Formula, Space group, Case, Theory, Remark, Result
NiIr7, "Fm-3m, cubic", -, BEEF-vdW, -, lowest optical phonon at the zone centre (negative if imaginary) 91.75 cm⁻¹
scheelite-type strontium molybdate, "I41/a, tetragonal", pressure: 8 GPa, r2SCAN, doubtful, hole mass (harmonic mean over directions) 2.298 m_e